Q: What does r2SCAN+rVV10 give for monoclinic CsNbSBr4 (C2)?
A: The hull distance is 27 meV per atom, the energy of cohesion is 3.72 eV per atom and the crystallographic density Dx is 4.25 g/cm^3.

Task: estimate the r2SCAN+U result for Li2CrTiO4 (Pnma).
Answer: effective density of states in the valence band at 300 K 2.5e+20 per cm³, energy separation to the next valence band of the same spin 0.00 eV and energy offset to the valence-band maximum of the other spin channel 1.57 eV

Task: estimate the r2SCAN meta-GGA result for tetragonal Co8Pd (I4/mmm).
Answer: abs. cross section per particle volume (small sphere in water, 400–700 nm) 14 μm²/μm³ and abs. cross section per particle volume (small sphere in water, 700–1350 nm) 3.7 μm²/μm³

Task: estimate the r2SCAN+rVV10 result for monoclinic K3La2CeS6 (C2/m).
Answer: average net Bader charge per K atom 0.81 e, average net Bader charge per La atom 1.92 e, average net Bader charge per Ce atom 1.89 e and average net Bader charge per S atom -1.36 e

Q: What does r2SCAN meta-GGA give for the (100) surface plane of tetragonal Mg2PdIn (P4/mmm) (top layer a half layer of PdIn, then 2 Mg)?
A: The work function is 3.92 eV.

Q: What does SevenNet-l3i5 (machine-learned potential) give for diyttrium carbide electride (under biaxial strain of -0.75% in the (10-10) plane)?
A: The E_strain is 1.049 meV per atom and the mean in-plane stress σ∥ (positive = tensile) is -0.981 GPa.

Q: What does r2SCAN+U give for a neutral B vacancy defect in calcite-type vanadium borate (R-3c) (B-rich limit)?
A: The net magnetic moment change Δμ is -3 μB.

Task: estimate the r2SCAN meta-GGA result for tetragonal Fe4IrGa (P4/mmm).
Answer: calculated band gap 0.00 eV